r2SCAN predicts that stillwellite-type BaBPO$_{5}$ has a n(O 2p) per atom summed over filled states of 5.1 and an occupied O 2p band center relative to the valence band maximum of -3.08 eV.

r²SCAN+rVV10 gives monoclinic C$_{11}$H$_{8}$BrHgI$_{2}$N$_{3}$O in C2/m, #12 a n(Br 4p) per atom summed over filled states of 5.0 and an occupied Br 4p band center relative to the valence band maximum of -2.39 eV.